DFT results

Cd1 Hf1 N1 Sb1 in No. 156
functional: PET-OMat-S (machine-learned potential)
unit cell volume: 100.5 Å³
number of formula units Z: 1
volume per atom: 25.13 Å³

Li8 O16 S1 Se3 in No. 3
functional: r²SCAN
unit cell volume: 323.4 Å³
number of formula units Z: 1

rock-salt zinc sulfide in No. 225
functional: GGA-PBE
volume of the unit cell: 132.7 Å³
number of atoms in the cell: 8
volume per atom: 16.58 Å³

potassium silver molybdenum fluoride KAg$_2$MoF$_6$ in No. 148
functional: r2SCAN+U
unit cell volume (hexagonal axes): 492.0 Å³
number of formula units Z: 3